crystal  symmetry  method  net magnetization [μB per atom]
F₁₂Na₆Rh  #2  r2SCAN meta-GGA  0.16